Simulation summary

Calculations on Hf36SnSi17C18 (P-6m2) with PBEsol yield a volume of the unit cell (Z = 1) of 1097 Å³.

With r2SCAN+rVV10, we obtain for C14H16O3 (P2_1/m) a unit cell volume (Z = 2) of 565.0 Å³.

With GFN1-xTB (tight binding), we obtain for SnGeSi6 (Cm) a cell volume V of 371.0 Å³, a number of formula units Z of 2 and a volume per atom of 23.19 Å³.

With LDA, we obtain for the barium tin oxide BaSnO3 (R-3c) a unit cell volume (hexagonal axes, Z = 6) of 417.6 Å³.

Calculations on the magnesium cadmium oxide Mg2CdO3 (Cmc2_1) with HSE06 yield a conventional cell volume (Z = 4) of 314.2 Å³.

Calculations on beta-CoGa with MS-PBEl yield a unit-cell volume (Z = 1) of 22.99 Å³.

With r2SCAN+rVV10, we obtain for Cr2IrSe5 (Pnma) a conventional cell volume (64 atoms) of 1256 Å³ and a volume per atom of 19.63 Å³.

With r2SCAN, we obtain for the calcium ruthenium silicide CaRuSi (P4/nmm) a unit cell volume of 120.1 Å³ and a number of formula units Z of 2.

Calculations on intermetallic Au6Hg5 (P6_3/mcm) with r2SCAN yield a cell volume V of 447.9 Å³ and a number of atoms in the cell of 22.

With r2SCAN, we obtain for Nd3SnN (Pm-3m) a volume of the conventional unit cell of 123.8 Å³, a number of atoms in the cell of 5 and a volume per atom of 24.76 Å³.

Calculations on Ag2ZnBr2I2 (P1) with PBEsol yield a volume of the unit cell of 218.5 Å³ and a number of formula units Z of 1.

Calculations on Sr2CoTaO6 (P63/mmc) with r2SCAN yield a unit cell volume of 486.4 Å³, a number of atoms in the cell of 40 and a volume per atom of 12.16 Å³.

With PBE, we obtain for In2GaAlP2As2 (P1) a volume of the conventional unit cell of 399.0 Å³ and a number of formula units Z of 2.

Calculations on the barium strontium rhodium oxide Ba3SrRh2O9 (P-3m1) with PBEsol yield a unit cell volume of 228.1 Å³, a number of atoms in the cell of 15 and a volume per atom of 15.21 Å³.

With PET-OMAD-S (machine-learned potential), we obtain for the indium gallium aluminum antimonide In3GaAlSb5 (Pm) a cell volume of 643.9 Å³ and a number of atoms in the cell of 20.

With PBEsol, we obtain for the chromium cadmium gallium fluoride CrCdGaF6 (P312) a volume of the unit cell (9 atoms) of 137.9 Å³ and a volume per atom of 15.32 Å³.